DFT results

Ag$_{2}$HgGeTeS$_{3}$ in Cm, no. 8, electrons as charge carriers by HSE06 + spin-orbit coupling → Seebeck coefficient at 300 K (doping 1e+18 per cm³) -252 μV/K, Seebeck coefficient at 300 K (doping 1e+19 per cm³) -93 μV/K, Seebeck coefficient at 300 K (doping 1e+20 per cm³) -27 μV/K
NbO$_{2}$ in I4$_{1}$/a, no. 88, electrons as charge carriers by r²SCAN + spin-orbit coupling (remark: The undoped crystal's own electrons and holes change the coefficient by 10 μV/K or more up to 10¹⁹ per cm³ at 600 K and up to 10²⁰ at 900 K, and the second set's often at heavier doping and lower temperature too. Those values hang on the gap, and on giving electrons and holes the same relaxation time. r2SCAN usually makes a gap too narrow. HSE06 gives these bands a gap of 1.27 eV) → Seebeck coefficient at 300 K (doping 1e+18 per cm³) -536 μV/K, Seebeck coefficient at 300 K (doping 1e+19 per cm³) -343 μV/K, Seebeck coefficient at 300 K (doping 1e+20 per cm³) -177 μV/K, Seebeck coefficient at 300 K (doping 1e+21 per cm³) -59 μV/K
C$_{10}$H$_{8}$CdCl$_{2}$N$_{2}$ in Pban, no. 50, electrons as charge carriers by HSE06 + spin-orbit coupling (remark: The electrons are so heavy that they may hop rather than move in bands, which the calculation assumes) → Seebeck coefficient at 300 K (doping 1e+18 per cm³) -689 μV/K, Seebeck coefficient at 300 K (doping 1e+19 per cm³) -491 μV/K, Seebeck coefficient at 300 K (doping 1e+20 per cm³) -293 μV/K, Seebeck coefficient at 300 K (doping 1e+21 per cm³) -95 μV/K
2H-AgGaO$_{2}$, electrons as charge carriers by r²SCAN + spin-orbit coupling (remark: The undoped crystal's own electrons and holes change the coefficient by 10 μV/K or more up to 10¹⁸ per cm³ at 900 K, and the second set's often at heavier doping and lower temperature too. Those values hang on the gap, and on giving electrons and holes the same relaxation time. r2SCAN usually makes a gap too narrow. HSE06 gives these bands a gap of 2.05 eV) → Seebeck coefficient at 300 K (doping 1e+18 per cm³) -367 μV/K, Seebeck coefficient at 300 K (doping 1e+19 per cm³) -180 μV/K, Seebeck coefficient at 300 K (doping 1e+20 per cm³) -54 μV/K
BaPd$_{2}$Se$_{4}$ in P2$_{1}$/m, no. 11, holes by r²SCAN + spin-orbit coupling (remark: The undoped crystal's own electrons and holes change the coefficient by 10 μV/K or more up to 10¹⁸ per cm³ at 600 K and up to 10¹⁹ at 900 K, and the second set's often at heavier doping and lower temperature too. Those values, of which some even have their sign reversed, hang on the gap, and on giving electrons and holes the same relaxation time. r2SCAN usually makes a gap too narrow. HSE06 gives these bands a gap of 1.09 eV) → Seebeck coefficient at 300 K (doping 1e+18 per cm³) 569 μV/K, Seebeck coefficient at 300 K (doping 1e+19 per cm³) 372 μV/K, Seebeck coefficient at 300 K (doping 1e+20 per cm³) 190 μV/K, Seebeck coefficient at 300 K (doping 1e+21 per cm³) 88 μV/K
NaCl-type ErSb, electrons as charge carriers by r²SCAN + spin-orbit coupling (remark: The undoped crystal's own electrons and holes change the coefficient by 10 μV/K or more up to 10²⁰ per cm³ at 300 K, up to 10²¹ at 600 K and up to 10²¹ at 900 K, and the second set's often at heavier doping and lower temperature too. Those values hang on the overlap, and on giving electrons and holes the same relaxation time. r2SCAN can close a real gap. In the DFT code and without spin-orbit coupling, HSE06 gives these bands no gap) → Seebeck coefficient at 300 K (doping 1e+18 per cm³) -7 μV/K, Seebeck coefficient at 300 K (doping 1e+19 per cm³) -7 μV/K, Seebeck coefficient at 300 K (doping 1e+20 per cm³) -7 μV/K, Seebeck coefficient at 300 K (doping 1e+21 per cm³) -10 μV/K
La(CN$_{2}$)F in Cmcm, no. 63, holes by r²SCAN + spin-orbit coupling → Seebeck coefficient at 300 K (doping 1e+18 per cm³) 496 μV/K, Seebeck coefficient at 300 K (doping 1e+19 per cm³) 300 μV/K, Seebeck coefficient at 300 K (doping 1e+20 per cm³) 126 μV/K, Seebeck coefficient at 300 K (doping 1e+21 per cm³) 35 μV/K
Y$_{2}$CF$_{2}$ in P-3m1, no. 164, holes by r²SCAN + spin-orbit coupling (remark: The undoped crystal's own electrons and holes change the coefficient by 10 μV/K or more up to 10¹⁸ per cm³ at 900 K, and the second set's often at heavier doping and lower temperature too. Those values hang on the gap, and on giving electrons and holes the same relaxation time. r2SCAN usually makes a gap too narrow. HSE06 gives these bands a gap of 1.94 eV) → Seebeck coefficient at 300 K (doping 1e+18 per cm³) 737 μV/K, Seebeck coefficient at 300 K (doping 1e+19 per cm³) 539 μV/K, Seebeck coefficient at 300 K (doping 1e+20 per cm³) 342 μV/K, Seebeck coefficient at 300 K (doping 1e+21 per cm³) 154 μV/K
ScGeSe$_{3}$ in Cmc2$_{1}$, no. 36, holes by HSE06 + spin-orbit coupling → Seebeck coefficient at 300 K (doping 1e+18 per cm³) 3 μV/K, Seebeck coefficient at 300 K (doping 1e+19 per cm³) 3 μV/K, Seebeck coefficient at 300 K (doping 1e+20 per cm³) 3 μV/K, Seebeck coefficient at 300 K (doping 1e+21 per cm³) 1 μV/K
ReTe$_{2}$ in P-1, no. 2, electrons as charge carriers by HSE06 + spin-orbit coupling → Seebeck coefficient at 300 K (doping 1e+18 per cm³) -587 μV/K, Seebeck coefficient at 300 K (doping 1e+19 per cm³) -390 μV/K, Seebeck coefficient at 300 K (doping 1e+20 per cm³) -204 μV/K, Seebeck coefficient at 300 K (doping 1e+21 per cm³) -66 μV/K
SmAuSn in P63mc, holes by r²SCAN + spin-orbit coupling (remark: The undoped crystal's own electrons and holes change the coefficient by 10 μV/K or more up to 10²⁰ per cm³ at 300 K, up to 10²⁰ at 600 K and up to 10²⁰ at 900 K, and the second set's often at heavier doping and lower temperature too. Those values, of which some even have their sign reversed, hang on the overlap, and on giving electrons and holes the same relaxation time. r2SCAN can close a real gap. In the DFT code and without spin-orbit coupling, HSE06 gives these bands no gap) → Seebeck coefficient at 300 K (doping 1e+18 per cm³) -20 μV/K, Seebeck coefficient at 300 K (doping 1e+19 per cm³) -20 μV/K, Seebeck coefficient at 300 K (doping 1e+20 per cm³) -11 μV/K, Seebeck coefficient at 300 K (doping 1e+21 per cm³) 1 μV/K
Tl$_{2}$PbMo$_{2}$O$_{8}$ in R-3m, no. 166, electrons as charge carriers by r²SCAN + spin-orbit coupling → Seebeck coefficient at 300 K (doping 1e+18 per cm³) -614 μV/K, Seebeck coefficient at 300 K (doping 1e+19 per cm³) -415 μV/K, Seebeck coefficient at 300 K (doping 1e+20 per cm³) -218 μV/K, Seebeck coefficient at 300 K (doping 1e+21 per cm³) -47 μV/K
YCuOSe in P4/nmm, no. 129, holes by r²SCAN + spin-orbit coupling → Seebeck coefficient at 300 K (doping 1e+18 per cm³) 554 μV/K, Seebeck coefficient at 300 K (doping 1e+19 per cm³) 361 μV/K, Seebeck coefficient at 300 K (doping 1e+20 per cm³) 194 μV/K, Seebeck coefficient at 300 K (doping 1e+21 per cm³) 72 μV/K
RhSbP in P2$_{1}$/c, no. 14, electrons as charge carriers by HSE06 + spin-orbit coupling → Seebeck coefficient at 300 K (doping 1e+18 per cm³) -541 μV/K, Seebeck coefficient at 300 K (doping 1e+19 per cm³) -346 μV/K, Seebeck coefficient at 300 K (doping 1e+20 per cm³) -171 μV/K, Seebeck coefficient at 300 K (doping 1e+21 per cm³) -84 μV/K
ErAgGe in P-62m, no. 189, electrons as charge carriers by HSE06 → Seebeck coefficient at 300 K (doping 1e+18 per cm³) -19 μV/K, Seebeck coefficient at 300 K (doping 1e+19 per cm³) -19 μV/K, Seebeck coefficient at 300 K (doping 1e+20 per cm³) -19 μV/K, Seebeck coefficient at 300 K (doping 1e+21 per cm³) -14 μV/K
rhombohedral perovskite CsGeBr$_{3}$, holes by r²SCAN + spin-orbit coupling → Seebeck coefficient at 300 K (doping 1e+18 per cm³) 244 μV/K, Seebeck coefficient at 300 K (doping 1e+19 per cm³) 89 μV/K, Seebeck coefficient at 300 K (doping 1e+20 per cm³) 28 μV/K